{"formula": "BaSi2B2O8", "sg": "P321", "xc": "r2SCAN meta-GGA", "cell volume (13 atoms) [Å³]": 157.8, "volume per atom [Å³]": 12.14}
{"formula": "LiLuS2", "sg": "R-3m", "xc": "DFT (PBEsol)", "conventional cell volume (hexagonal axes) [Å³]": 224.4, "number of atoms in the cell": 12, "volume per atom [Å³]": 18.70}
{"formula": "AlBN2", "sg": "R3m", "xc": "PET-MAD-S 1.6 (machine-learned potential)", "volume of the unit cell (hexagonal axes, 12 atoms) [Å³]": 98.02, "volume per atom [Å³]": 8.169}
{"formula": "CuO", "sg": "P42/mmc", "xc": "r2SCAN+rVV10", "unit cell volume (4 atoms) [Å³]": 42.71, "volume per atom [Å³]": 10.68}